First-principles data

Crystal; Space group; Theory; Result
chalcopyrite ZnGeSb2; -; r2SCAN+rVV10; "energy above the convex hull 15 meV atom⁻¹; energy of cohesion 2.86 eV/atom; density 5.65 g/cm^3; heat of formation with spin-orbit effects included -0.027 eV/atom"
In2CuAgS4; I-4; r²SCAN; "energy above the convex hull 6 meV atom⁻¹; energy of cohesion 3.52 eV/atom; density 4.81 g/cm^3"
Cu2CeP2; P-3m1; r²SCAN; "energy above the convex hull 13 meV atom⁻¹; energy of cohesion 4.57 eV/atom; density 6.30 g/cm^3"
NaGaS2; I-42d; r²SCAN; "energy above the convex hull 0.0 meV atom⁻¹; energy of cohesion 3.59 eV/atom; density 2.86 g/cm^3"
IBr3Cl; P1; r2SCAN+rVV10; "energy above the convex hull 63 meV atom⁻¹; energy of cohesion 1.50 eV/atom; density 3.90 g/cm^3; heat of formation with spin-orbit effects included -0.059 eV/atom"
C6H8FNO2; P2_12_12_1; r2SCAN+rVV10; "energy above the convex hull 364 meV atom⁻¹; energy of cohesion 4.55 eV/atom; density 1.72 g/cm^3"
C2H10K4N2OPbSe4; P-1; r2SCAN+rVV10; "energy above the convex hull 41 meV atom⁻¹; energy of cohesion 3.53 eV/atom; density 3.13 g/cm^3; heat of formation with spin-orbit effects included -0.655 eV/atom"
AmSr2K3O6; C2/m; r²SCAN; "energy above the convex hull 0.0 meV atom⁻¹; energy of cohesion 4.57 eV/atom; density 5.02 g/cm^3; heat of formation with spin-orbit effects included -2.498 eV/atom"